Calculated properties

With r2SCAN, we obtain for monoclinic Mo$_{3}$Al$_{2}$Ge$_{4}$ in C2, No. 5 an average volume of molybdenum atoms by Bader partitioning of 17.7 Å3, an average volume of aluminum atoms by Bader partitioning of 7.5 Å3 and an average volume of germanium atoms by Bader partitioning of 16.6 Å3.

Calculations on monoclinic Cs$_{6}$I$_{3}$Cl$_{2}$F in C2/m, No. 12 with r2SCAN+rVV10 yield an average volume of cesium atoms by Bader partitioning of 40.1 Å3, an average volume of iodine atoms by Bader partitioning of 61.0 Å3, an average volume of chlorine atoms by Bader partitioning of 39.6 Å3 and an average volume of fluorine atoms by Bader partitioning of 21.1 Å3.

Calculations on La2Pd4GaAl in P-3m1 with r2SCAN yield an average volume of lanthanum atoms by Bader partitioning of 22.1 Å3, an average volume of palladium atoms by Bader partitioning of 23.1 Å3, an average volume of gallium atoms by Bader partitioning of 17.3 Å3 and an average volume of aluminum atoms by Bader partitioning of 11.5 Å3.

Calculations on C6H12N2O8S3Zn in P21 with r2SCAN+rVV10 yield an average volume of nitrogen atoms by Bader partitioning of 14.0 Å3, an average volume of hydrogen atoms by Bader partitioning of 2.9 Å3, an average volume of zinc atoms by Bader partitioning of 8.9 Å3, an average volume of carbon atoms by Bader partitioning of 7.3 Å3, an average volume of oxygen atoms by Bader partitioning of 16.0 Å3 and an average volume of sulfur atoms by Bader partitioning of 22.3 Å3.

With r2SCAN, we obtain for Eu in Cmme an average volume of europium atoms by Bader partitioning of 43.3 Å3.

With r2SCAN, we obtain for tetragonal Sc$_{12}$CuIn$_{3}$ in P4/mmm, No. 123 an average volume of scandium atoms by Bader partitioning of 16.7 Å3, an average volume of copper atoms by Bader partitioning of 33.0 Å3 and an average volume of indium atoms by Bader partitioning of 40.2 Å3.

Calculations on tetragonal ordered BaGa$_{3.5}$Al$_{0.5}$ in P-4m2, No. 115 with r2SCAN yield an average volume of barium atoms by Bader partitioning of 26.0 Å3, an average volume of gallium atoms by Bader partitioning of 22.2 Å3 and an average volume of aluminum atoms by Bader partitioning of 16.1 Å3.

Calculations on orthorhombic Ti$_{2}$CrGe$_{6}$ in C222, No. 21 with r2SCAN yield an average volume of titanium atoms by Bader partitioning of 10.5 Å3, an average volume of chromium atoms by Bader partitioning of 11.9 Å3 and an average volume of germanium atoms by Bader partitioning of 17.8 Å3.

Calculations on RhPd4Au in C2/m with r2SCAN yield an average volume of rhodium atoms by Bader partitioning of 14.9 Å3, an average volume of palladium atoms by Bader partitioning of 14.9 Å3 and an average volume of gold atoms by Bader partitioning of 16.8 Å3.

Calculations on tetragonal CuAu$_{5}$Si in P4/mmm, No. 123 with r2SCAN yield an average volume of copper atoms by Bader partitioning of 11.9 Å3, an average volume of gold atoms by Bader partitioning of 19.2 Å3 and an average volume of silicon atoms by Bader partitioning of 10.4 Å3.

With r2SCAN+rVV10, we obtain for monoclinic Ba$_{3}$O$_{2}$Br$_{2}$ in C2/m, No. 12 an average volume of barium atoms by Bader partitioning of 28.0 Å3, an average volume of oxygen atoms by Bader partitioning of 19.1 Å3 and an average volume of bromine atoms by Bader partitioning of 42.4 Å3.

Calculations on hexagonal GdNiZn in P-62m, No. 189 with r2SCAN yield an average volume of gadolinium atoms by Bader partitioning of 17.7 Å3, an average volume of nickel atoms by Bader partitioning of 18.5 Å3 and an average volume of zinc atoms by Bader partitioning of 17.4 Å3.

Calculations on K2SiO2(OH)2·5H2O in P21 with r2SCAN+rVV10 yield an average volume of potassium atoms by Bader partitioning of 19.6 Å3, an average volume of hydrogen atoms by Bader partitioning of 1.7 Å3, an average volume of silicon atoms by Bader partitioning of 2.8 Å3 and an average volume of oxygen atoms by Bader partitioning of 17.9 Å3.

With r2SCAN+rVV10, we obtain for monoclinic Ba$_{3}$Sn$_{2}$S$_{7}$ in P2$_{1}$/c, No. 14 an average volume of barium atoms by Bader partitioning of 27.3 Å3, an average volume of tin atoms by Bader partitioning of 17.5 Å3 and an average volume of sulfur atoms by Bader partitioning of 32.6 Å3.

Calculations on In4SnS4 in Pa-3 with r2SCAN+rVV10 yield an average volume of indium atoms by Bader partitioning of 21.5 Å3, an average volume of tin atoms by Bader partitioning of 32.3 Å3 and an average volume of sulfur atoms by Bader partitioning of 30.2 Å3.

Calculations on tetragonal ScNi$_{9}$Ge$_{2}$ in P4/mmm, No. 123 with r2SCAN yield an average volume of scandium atoms by Bader partitioning of 9.2 Å3, an average volume of nickel atoms by Bader partitioning of 11.5 Å3 and an average volume of germanium atoms by Bader partitioning of 12.4 Å3.

With r2SCAN+U, we obtain for monoclinic NH$_{4}$VBP$_{2}$O$_{8}$(OH) in P2$_{1}$/c, No. 14 an average volume of nitrogen atoms by Bader partitioning of 15.4 Å3, an average volume of hydrogen atoms by Bader partitioning of 2.7 Å3, an average volume of vanadium atoms by Bader partitioning of 7.9 Å3, an average volume of boron atoms by Bader partitioning of 1.1 Å3, an average volume of phosphorus atoms by Bader partitioning of 2.7 Å3 and an average volume of oxygen atoms by Bader partitioning of 15.2 Å3.

With r2SCAN, we obtain for tetragonal Hf$_{3}$Pd$_{12}$Au in P4/mmm, No. 123 an average volume of hafnium atoms by Bader partitioning of 12.3 Å3, an average volume of palladium atoms by Bader partitioning of 16.4 Å3 and an average volume of gold atoms by Bader partitioning of 18.1 Å3.

Calculations on C3H6N4O3 in C2/c with r2SCAN+rVV10 yield an average volume of carbon atoms by Bader partitioning of 3.9 Å3, an average volume of hydrogen atoms by Bader partitioning of 2.4 Å3, an average volume of oxygen atoms by Bader partitioning of 15.8 Å3 and an average volume of nitrogen atoms by Bader partitioning of 14.0 Å3.

With r2SCAN, we obtain for cubic GdCu$_{4}$Ag in F-43m, No. 216 an average volume of gadolinium atoms by Bader partitioning of 16.0 Å3, an average volume of copper atoms by Bader partitioning of 13.8 Å3 and an average volume of silver atoms by Bader partitioning of 19.0 Å3.

With r2SCAN+rVV10, we obtain for monoclinic Bi$_{3}$SnSe$_{6}$ in P2$_{1}$/m, No. 11 an average volume of bismuth atoms by Bader partitioning of 24.4 Å3, an average volume of tin atoms by Bader partitioning of 23.1 Å3 and an average volume of selenium atoms by Bader partitioning of 32.6 Å3.

Calculations on tetragonal Sc$_{4}$PtCu$_{3}$ in P4/mmm, No. 123 with r2SCAN yield an average volume of scandium atoms by Bader partitioning of 11.2 Å3, an average volume of platinum atoms by Bader partitioning of 28.4 Å3 and an average volume of copper atoms by Bader partitioning of 21.3 Å3.

With r2SCAN, we obtain for monoclinic La$_{8}$Ag$_{2}$Zn in C2/m, No. 12 an average volume of lanthanum atoms by Bader partitioning of 30.8 Å3, an average volume of silver atoms by Bader partitioning of 34.3 Å3 and an average volume of zinc atoms by Bader partitioning of 32.6 Å3.

With r2SCAN+rVV10, we obtain for monoclinic Ba$_{8}$IrCu$_{2}$ in C2/m, No. 12 an average volume of barium atoms by Bader partitioning of 51.8 Å3, an average volume of iridium atoms by Bader partitioning of 43.2 Å3 and an average volume of copper atoms by Bader partitioning of 38.2 Å3.